DFT results

Crystal & Space group & System & Method & Remark & Result \\
\hline
monoclinic Sc$_6$SnAs$_3$P$_2$ & C2/m & - & r²SCAN & - & density of states at the Fermi energy including spin-orbit interaction 0.22 per eV per atom \\
MAX-phase V$_2$GaC & - & - & r²SCAN & - & zz component of the V electric-field-gradient tensor in its principal axis system 1.21 ×10²¹ V/m²; asymmetry parameter η of the V EFG tensor 0.00; absolute value of the nuclear quadrupole coupling constant of vanadium 1.52 MHz; maximum vanadium nuclear quadrupole resonance (NQR) frequency 0.325 MHz; zz component of the Ga electric-field-gradient tensor in its principal axis system -12.8 ×10²¹ V/m²; asymmetry parameter η of the Ga EFG tensor 0.00 \\
hexagonal Ba$_6$EuCl$_2$F$_{12}$ & P$\bar{6}$ & - & r²SCAN & - & average QTAIM atomic volume of Ba 23.4 Å^3; average QTAIM atomic volume of Eu 18.7 Å^3; average QTAIM atomic volume of Cl 31.0 Å^3; average QTAIM atomic volume of F 14.8 Å^3 \\
monoclinic Tl$_2$Cr$_2$SnSe$_6$ & C2/m & - & HSE & - & theoretical band-gap energy 0.78 eV \\
C2/m As2Te3(100) on P4mm PbTiO3(100) & - & - & r²SCAN+rVV10 with HSE06 band edges & - & VBO (As$_2$Te$_3$ − PbTiO$_3$) 0.857 eV; CBO (As$_2$Te$_3$ − PbTiO$_3$) -1.34 eV \\
rhombohedral CsSbF$_6$ & R$\bar{3}$ & fluorine vacancy (V$_\text{F}$) & r²SCAN with HSE06 band edges & - & ZPL for capture of a valence-band hole (initial charge state 0) 4.36 eV; reorganization energy for hole capture by the q = 0 defect 2.02 eV; mean phonon energy of the q → q + 1 hole-capture transition with q = 0 42 meV; classical barrier ΔE$_b$ for non-radiative hole capture in the 0 charge state 0.68 eV; photoluminescence peak energy for radiative recombination of a valence-band hole with the defect in charge state 0 2.34 eV; spectral width of the emission at T = 300 K (h⁺ capture, initial q = 0) 0.84 eV \\
PbCuCo2F8 & Cmmm & - & r²SCAN+U & - & modulus of the Cu atomic spin moment with SO coupling 0.77 Bohr magnetons; modulus of the Co atomic spin moment with SO coupling 2.63 Bohr magnetons \\
orthorhombic Hf$_2$Zr$_3$In$_3$ & Immm & - & r²SCAN & - & bulk modulus K 105 GPa \\
triclinic Li$_3$Ga(BO$_3$)$_2$ (011) surface & P$\bar{1}$ & Li termination above LiO$_2$, from the bulk band edges & r²SCAN & - & surface EA 1.56 eV \\
In$_{0.0625}$Al$_{0.75}$Ga$_{0.1875}$Sb/In$_x$Ga$_{1-x}$Sb (x = 0.375), pseudomorphic on AlSb(110) & - & - & HSE06 + SOC & - & CBO (In$_{0.375}$Ga$_{0.625}$Sb − In$_{0.0625}$Al$_{0.75}$Ga$_{0.1875}$Sb) -0.628 eV; VBO (In$_{0.0625}$Al$_{0.75}$Ga$_{0.1875}$Sb − In$_{0.375}$Ga$_{0.625}$Sb) -0.471 eV; theoretical energy gap of In$_{0.0625}$Al$_{0.75}$Ga$_{0.1875}$Sb 1.409 eV \\
orthorhombic ZrZnSi & Pnma & - & r²SCAN & - & per-atom electron population of the occupied Zr(4d) states 3.5; occupied Zr 4d band center relative to the Fermi level -2.45 eV; per-atom electron population of the occupied Zn(3d) states 9.9; occupied Zn 3d band center relative to the Fermi level -8.17 eV; per-atom electron population of the occupied Si(3p) states 3.4; occupied Si 3p band center relative to the Fermi level -3.78 eV \\
rhombohedral ScNi$_3$ & R$\bar{3}$m & - & r²SCAN & - & bulk modulus K 167 GPa \\
monoclinic K$_3$NaF$_6$ & C2/c & - & r²SCAN shifted to the HSE06 gap & - & long-wavelength limit of the optical refractive index n$_∞$ 1.47; high-frequency dielectric constant ε$_∞$ 2.15; RI at 589 nm 1.56; long-wavelength birefringence 0.282; Δn at 589 nm 0.420; Abbe coefficient 3.3 \\
tetragonal CaPd$_2$Ge$_2$ & I4/mmm & - & r²SCAN & - & d$_{NN}$(Ge–Ge) 2.50 angstrom; d$_{NN}$(Pd–Ge) 2.50 angstrom; d$_{NN}$(Ca–Ge) 3.29 angstrom \\
monoclinic Ca$_2$Pt$_3$O$_8$ & C2/m & - & r²SCAN & - & mean on-site interatomic force constant (IFC) for Ca 128 N/m; mean on-site interatomic force constant (IFC) for Pt 675 N/m; mean on-site interatomic force constant (IFC) for O 237 N/m \\
cubic Hf$_6$Fe$_{16}$Si$_7$ & Fm$\bar{3}$m & - & r²SCAN & metallic, and in good metals electrons carry most of the heat & Pugh ratio (K/G) 2.30; compressional wave velocity 5.21 km/s; shear wave velocity 2.73 km/s; average sound speed v$_{avg}$ 3.05 km/s; Θ$_D$ 384 K; lower limit of lattice thermal conductivity 1.1 W m⁻¹ K⁻¹ \\